Formula & Symmetry & System & Method & Result \\
\hline
Nb3Rh2Au & P4/mmm & - & r2SCAN meta-GGA & absorption of a small sphere in water (400 to 700 nm) 12 μm²/μm³; absorption of a small sphere in water (700 to 1350 nm) 3.9 μm²/μm³ \\
I4/mcm Ni2B(101) on I4/mmm KrF2(101) & - & - & r2SCAN+rVV10 & shortest distance across 1.92 Å; interface dipole -0.85 eV \\
Gd2Cu2Cd & P4/mbm & (110) surface, ending in 2 Cd over Gd & r2SCAN meta-GGA & work function 3.78 eV \\
BaEu$_2$Si$_3$O$_{10}$ & No. 11 & - & r2SCAN meta-GGA & magnetisation 0.63 T \\